r2SCAN meta-GGA predicts that Co2 In1 Nb2 Sb1 [I-42d, tetragonal] has a hole Frohlich coupling of 0.215, a hole polaron binding of 8.2 meV, a hole polaron mass of 0.50 m_e and a mean longitudinal polar phonon of 38 meV.
r2SCAN meta-GGA predicts that Mg2 N2 Sr1 [P-3m1, trigonal] has a hole Frohlich coupling of 2.37, a hole polaron binding of 144 meV and a mean longitudinal polar phonon of 59 meV.
r²SCAN+rVV10 and r²SCAN predicts that I2 O15 S4 [P1, triclinic] has a hole Frohlich coupling of 5.96 and a mean longitudinal polar phonon of 54 meV.
r²SCAN+rVV10 and r²SCAN gives Ba4Hf3S10 [I4/mmm] a hole Frohlich coupling of 2.43, a hole polaron binding of 85 meV and a hole polaron mass of 1.6 m_e.
r²SCAN+rVV10 and r²SCAN predicts that Al2 Ge1 Te1 [I-42d, tetragonal] has a hole Frohlich coupling of 0.242, a hole polaron binding of 8.9 meV and a mean longitudinal polar phonon of 37 meV.
r2SCAN meta-GGA gives Ru3 Sb2 Zr2 [R3m, rhombohedral] a hole Frohlich coupling of 0.258, a hole polaron binding of 8.3 meV, a hole polaron mass of 0.50 m_e and a mean longitudinal polar phonon of 32 meV.
r2SCAN meta-GGA predicts that Ca3 O10 Se1 Te2 [P21, monoclinic] has a hole Frohlich coupling of 7.65 and a mean longitudinal polar phonon of 46 meV.
r²SCAN+rVV10 and r²SCAN gives Ba5 Sb4 [Cmce, orthorhombic] a hole Frohlich coupling of 1.21, a hole polaron binding of 18 meV, a hole polaron mass of 0.72 m_e and a mean longitudinal polar phonon of 14 meV.
r²SCAN+rVV10 and r²SCAN gives Mo3 Se4 Te4 W1 [P3m1, trigonal] a hole Frohlich coupling of 0.082, a hole polaron binding of 2.6 meV and a hole polaron mass of 1.3 m_e.